Calculated properties

compound & symmetry & system & theory & remark & result \\
\hline
K$_2$Ca(SO$_4$)$_2$·H$_2$O (001) surface & P2$_1$/m, No. 11 & O termination above O and S, from the bulk band edges & HSE06 hybrid DFT & - & valence band maximum below the vacuum level 8.01 eV \\
Ba$_2$ZnBi$_5$ intermetallic & I4mm, No. 107 & - & r²SCAN+rVV10 & - & width of the hyperbolic region 0.00 eV; average imaginary part of the interband relative permittivity (800–2500 nm) 46 \\
EuPt2 & Fd-3m & - & r2SCAN meta-GGA & metallic, and in good metals electrons carry most of the heat & electronic thermal conductivity at 300 K from the Wiedemann–Franz law (PBEsol) 32 W m-1 K-1; K/G 2.34; longitudinal sound velocity 3.85 km/s; v$_t$ 2.01 km/s; average speed of sound 2.24 km/s; Debye temperature (Θ$_D$) 249 K; κ$_{min}$ 0.61 W m-1 K-1 \\
YCu$_2$Si$_2$ (yttrium copper silicide) & I4/mmm, No. 139 & (101) facet, Y termination above Cu & r2SCAN meta-GGA & - & vacuum work function 2.45 eV \\
(001) I$_{10}$IrY$_6$ surface & P$\bar{1}$ & outermost layer I, subsurface I and I & r²SCAN+rVV10 & - & mean in-plane tensile surface stress 0.0 N/m \\
BaY4Ag5 & P4/mmm & - & r2SCAN meta-GGA & - & λ$_{dip}$ (reflectance) 540 nm; reflectivity at the dip 34 % \\
MnTiSb$_2$ (manganese titanium antimonide) & P$\bar{3}$m1, No. 164 & same cell size and shape as MnHfSb$_2$ & r2SCAN meta-GGA & - & elastic stiffness c12 30.41 GPa; elastic stiffness c13 33.86 GPa; elastic stiffness c33 85.90 GPa; elastic stiffness c44 51.67 GPa; largest single-site spin moment (m$_{max}$) 4.194 Bohr magnetons; Poisson's ratio (Voigt–Reuss–Hill average) 0.211 \\
KTa(BO$_3$)$_2$ (0001) surface & R$\bar{3}$, No. 148 & - & r2SCAN meta-GGA & - & surface energy per unit area 0.34 J/m^2 \\
RaAl$_4$O$_7$ (radium aluminum oxide) & Pnma, No. 62 & - & r2SCAN meta-GGA & - & G 40 GPa; Young's modulus 97 GPa \\
PrBr$_3$ (praseodymium bromide) & P6$_3$/m, No. 176 & electrons in the conduction band & r²SCAN+SOC & - & thermopower S with 1e+18 carriers/cm³ at 300 K -523 μV/K; thermopower S with 1e+19 carriers/cm³ at 300 K -327 μV/K; thermopower S with 1e+20 carriers/cm³ at 300 K -153 μV/K; thermopower S with 1e+21 carriers/cm³ at 300 K -84 μV/K \\
BaLa$_2$Ir intermetallic & R$\bar{3}$m, No. 166 & - & PET-OMat-S (machine-learned potential) & without LO-TO splitting & ω$_{max}$(Γ) 133 cm-1 \\
BaCu$_3$Sb$_2$ (barium copper antimonide) & C2/m, No. 12 & - & r2SCAN meta-GGA & - & formation energy per atom -0.41 eV/atom \\
NbPdSe$_5$ (niobium palladium selenide) & Cmcm, No. 63 & - & r²SCAN+rVV10 & - & reflectance at 450 nm 39 %; reflectance at 550 nm 48 %; reflectance at 633 nm 48 %; reflectance at 650 nm 49 % \\
Sc2(SeO3)3 & P63/m & at 300 K & r2SCAN meta-GGA & - & thermal-conductivity-weighted median phonon group velocity 2.0 km/s \\
Ti$_4$GeSi$_7$ & P$\bar{1}$, No. 2 & - & r2SCAN meta-GGA & - & electronic density of states at the Fermi level N(E$_F$) 0.23 per eV per atom \\
LaPd$_5$ intermetallic & P6/mmm, No. 191 & - & GGA-PBEsol & - & magnetic moment per atom 0.00 μ_B/atom \\